Computed values

crystal & space group & method & result \\
\hline
ZrSSe & Pnma, #62 & LDA & unit cell volume 244.9 Å³; number of formula units Z 4 \\
Ag$_{2}$GaVTe$_{4}$ & I$\bar{4}$, #82 & PET-OMat-S (machine-learned potential) & cell volume 502.3 Å³; number of formula units Z 2 \\